Computed values

Formula  Space group  Theory  Unit cell volume [Å³]  Number of atoms in the cell  Volume per atom [Å³]
V5Ru  No. 65  HSE06  155.3  12  12.94